Calculated properties

| formula | symmetry | theory | result |
|---|---|---|---|
| Fr2 Se3 U1 | Cmcm, No. 63 | r²SCAN+rVV10 | electron effective mass along c 3.0 m_e |
| B1 H1 Na2 O2 | Cmcm, No. 63 | r2SCAN | electron effective mass along the b axis 0.67 m_e; electron effective mass along c 1.3 m_e; electron effective mass along [100] 1.8 m_e |